Simulation summary

formula; symmetry; functional; F a-axis RMS displacement at 298 K [Å]; root-mean-square displacement of fluorine atoms along b at 298 K [Å]; u_rms of F along c at 298 K [Å]
F1 O3 V2; Amm2, No. 38; r2SCAN+U; 0.074; 0.098; 0.078